Simulation summary

- Mg2Se3Sn (space group Immm, no. 71): GGA-PBE volume of the unit cell (12 atoms) 282.2 Å³